Simulation summary

Compound & Symmetry & Theory & Conventional cell volume [Å³] & Number of formula units Z \\
\hline
Lu2ZrN2S2 & P-6m2 & r2SCAN meta-GGA & 125.6 & 1 \\